Simulation summary

Crystal, Space group, Method, Remark, Energy above the lowest-energy combination of other phases [meV per atom]
CoHfSnO6, P321, r2SCAN+U+rVV10, -, 120
wurtzite LiF, -, r2SCAN, -, 32
Ag3Tl3P2, R-3m, r2SCAN+rVV10, with spin-orbit coupling, 135
WFePt2, I4/mmm, r2SCAN, -, 94
AlVMoO4, Imma, r2SCAN+U, -, 51